## K4Na2PBi (P-6m2)
WC results
cell volume V: 275.0 Å³
number of atoms in the cell: 8
volume per atom: 34.38 Å³

## SnRh (P6_3/mmc)
SCAN results
cell volume V: 75.55 Å³
number of atoms in the cell: 4